First-principles data

1. spinel manganese thiochromite (Fd-3m, #227): RPBE longitudinal speed of sound 5.73 km/s, transverse speed of sound 3.04 km/s, Debye temperature 378 K
2. amorphous Al37Si33B30 oxynitride with 24% N: r2SCAN+rVV10 (remark: a learned potential made the glass) longitudinal speed of sound 7.30 km/s, transverse speed of sound 4.18 km/s
3. Si0.51B0.32Ge0.17O1.84 glass: r2SCAN+rVV10 (remark: a learned potential made the glass; the cells have voids) longitudinal speed of sound 4.56 km/s, transverse speed of sound 2.68 km/s